Computed values

When Y3PbC in Pm-3m is calculated with DFT-r2SCAN, the net magnetic moment is 0.00 μB/formula unit.

We ran DFT-r2SCAN on ZnMoN2 in P63mc and found that its total magnetic moment per formula unit is 0.00 μB.

When Ge2Sb4Se3 in #166 is calculated with r2SCAN+D4, the total magnetic moment per formula unit is 0.00 μB.

We ran DFT-r2SCAN on BaO4RaSi in #62 and found that its magnetic moment per formula unit is 0.00 μB.